First-principles data

Formula, Symmetry, Method, Result
Sr4Zr3O10, I4/mmm, GGA-PBEsol, volume of the unit cell 496.1 Å³; number of atoms in the cell 34; volume per atom 14.59 Å³
rock salt BiSm, -, r²SCAN+rVV10, volume of the unit cell (8 atoms) 260.6 Å³; volume per atom 32.57 Å³
InBi2SbTe6, "Cm, No. 8", PET-OMat-S+D3(BJ) (machine-learned potential), volume of the unit cell 647.1 Å³; number of atoms in the cell 20
NbVCN, "P3m1, No. 156", GGA-PBEsol, volume of the unit cell 38.54 Å³; number of atoms in the cell 4; volume per atom 9.636 Å³
ZrAuAgK2Te4, "C222, No. 21", HSE06, volume of the unit cell (Z = 2) 612.5 Å³
NiPt6Fe2, "Fmmm, No. 69", GGA-PBEsol, volume of the unit cell (Z = 4) 499.4 Å³; volume per atom 13.87 Å³
In2Rb2PoTe, "P-1, No. 2", PET-MAD-S 1.6 (machine-learned potential), volume of the unit cell (Z = 2) 485.4 Å³
HfYN2F, "Pna2_1, No. 33", r²SCAN, volume of the unit cell 275.8 Å³; number of atoms in the cell 20
TaRbOBr2Cl2, "C2, No. 5", r²SCAN+rVV10, volume of the unit cell (Z = 2) 374.5 Å³
Cr4Na4PAs3, "Pmm2, No. 25", PET-OMat-S (machine-learned potential), volume of the unit cell 232.5 Å³; number of formula units Z 1; volume per atom 19.38 Å³
AlB2-type YB2, -, GGA-PBEsol, volume of the unit cell 35.38 Å³; number of formula units Z 1
HfMoTi2Si4, Pm, HISS+SOC, volume of the unit cell (8 atoms) 117.9 Å³; volume per atom 14.73 Å³
Hf2Zr2Al3, P6/mmm, mBEEF, volume of the unit cell 133.6 Å³; number of atoms in the cell 7
Sn2HfGeO8, "Pm, No. 6", GGA-PBEsol, volume of the unit cell 156.6 Å³; number of formula units Z 1
ordered Hf0.5Zr0.5O2, "P2_1/c, No. 14", MACE-MPA-0 (machine-learned potential), volume of the unit cell (12 atoms) 156.4 Å³; volume per atom 13.03 Å³
Y8Ge5C2, I-4, r²SCAN, volume of the unit cell 664.5 Å³; number of formula units Z 2; volume per atom 22.15 Å³
CsNb(PO4)2, P21/m, r²SCAN, volume of the unit cell 412.6 Å³; number of formula units Z 2; volume per atom 17.19 Å³
Zn3SnMgO5, "Imm2, No. 44", r²SCAN, volume of the unit cell (20 atoms) 260.6 Å³
Sc6As2Se3S, "C2, No. 5", r²SCAN, volume of the unit cell 479.8 Å³; number of formula units Z 2
Mn2FeSn3, Cmmm, r²SCAN, volume of the unit cell 232.1 Å³; number of formula units Z 2; volume per atom 19.34 Å³
AlIn3Sc2N6, "Amm2, No. 38", GGA-PBEsol, volume of the unit cell 276.8 Å³; number of atoms in the cell 24
Cs2PoBr2Cl4, "I4/mmm, No. 139", rMS-RPBEl, volume of the unit cell (Z = 2) 799.6 Å³; volume per atom 44.42 Å³
Ag2KRbTe2, "P-3m1, No. 164", WC, volume of the unit cell 194.0 Å³; number of atoms in the cell 6; volume per atom 32.34 Å³
Sn3SSe5, P3m1, optPBE-vdW, volume of the unit cell 244.9 Å³; number of atoms in the cell 9
Al3Nd7LiNaO16, "Cm, No. 8", r²SCAN, volume of the unit cell 677.0 Å³; number of formula units Z 2
RbKAl2Cl8, Cmmm, GGA-PBEsol, volume of the unit cell 621.8 Å³; number of atoms in the cell 24
Cu4RhTi, "F-43m, No. 216", SevenNet-l3i5 (machine-learned potential), volume of the unit cell 307.6 Å³; number of atoms in the cell 24; volume per atom 12.82 Å³
OsSrBaH6, "F-43m, No. 216", r²SCAN+D3(BJ)-ATM, volume of the unit cell 478.0 Å³; number of atoms in the cell 36
Mg2CrPO6, Cmcm, PBE+U, volume of the unit cell (Z = 4) 503.2 Å³
PdPtLa2, "Fm-3m, No. 225", GGA-PBEsol, volume of the unit cell 375.1 Å³; number of formula units Z 4
Sr3Ge2O7, "I4/mmm, No. 139", r²SCAN, volume of the unit cell (Z = 2) 291.4 Å³
1T-TiSe2, -, PBE+D3(BJ), volume of the unit cell 61.58 Å³; number of formula units Z 1